Computed values

Sr3TeSe2 [No. 164] by r²SCAN+rVV10 -> u_rms,∥c(Sr, 298 K) 0.100 Å, u_rms of Sr perpendicular to c at 298 K 0.099 Å, u_rms,∥c(Te, 298 K) 0.096 Å, u_rms of Te perpendicular to c at 298 K 0.099 Å, u_rms,∥c(Se, 298 K) 0.099 Å, u_rms of Se perpendicular to c at 298 K 0.097 Å
barium magnesium disilicate (Ba2MgSi2O7) [No. 15] by r2SCAN -> rms displacement of Si along the a axis at 298 K 0.073 Å, b-axis RMS displacement of Si at 298 K 0.075 Å, u_rms,∥c(Si, 298 K) 0.071 Å, rms displacement of O along the a axis at 298 K 0.099 Å, b-axis RMS displacement of O at 298 K 0.092 Å, u_rms,∥c(O, 298 K) 0.097 Å
La3Si2O8Cl [No. 15] by r2SCAN -> rms displacement of O along the a axis at 298 K 0.100 Å, b-axis RMS displacement of O at 298 K 0.089 Å, u_rms,∥c(O, 298 K) 0.086 Å, rms displacement of Cl along the a axis at 298 K 0.111 Å, b-axis RMS displacement of Cl at 298 K 0.111 Å, u_rms,∥c(Cl, 298 K) 0.283 Å
Sr3Ge2P4 [No. 14] by r²SCAN+rVV10 -> rms displacement of P along the a axis at 298 K 0.089 Å, b-axis RMS displacement of P at 298 K 0.093 Å, u_rms,∥c(P, 298 K) 0.090 Å
Be3(PO4)2·2H2O [No. 15] by r2SCAN -> rms displacement of P along the a axis at 298 K 0.072 Å, b-axis RMS displacement of P at 298 K 0.069 Å, u_rms,∥c(P, 298 K) 0.072 Å, rms displacement of O along the a axis at 298 K 0.099 Å, b-axis RMS displacement of O at 298 K 0.099 Å, u_rms,∥c(O, 298 K) 0.103 Å
RbTi2P3O12 [No. 167] by r2SCAN -> u_rms,∥c(O, 298 K) 0.096 Å, u_rms of O perpendicular to c at 298 K 0.106 Å
calcium lanthanum aluminum oxide CaLaAl3O7 [No. 35] by r2SCAN -> rms displacement of Al along the a axis at 298 K 0.070 Å, b-axis RMS displacement of Al at 298 K 0.070 Å, u_rms,∥c(Al, 298 K) 0.070 Å, rms displacement of O along the a axis at 298 K 0.102 Å, b-axis RMS displacement of O at 298 K 0.104 Å, u_rms,∥c(O, 298 K) 0.084 Å
barium iron titanium oxide Ba2Fe2Ti4O13 [No. 12] by r²SCAN+U -> rms displacement of Ba along the a axis at 298 K 0.092 Å, b-axis RMS displacement of Ba at 298 K 0.073 Å, u_rms,∥c(Ba, 298 K) 0.105 Å, rms displacement of Fe along the a axis at 298 K 0.070 Å, b-axis RMS displacement of Fe at 298 K 0.061 Å, u_rms,∥c(Fe, 298 K) 0.073 Å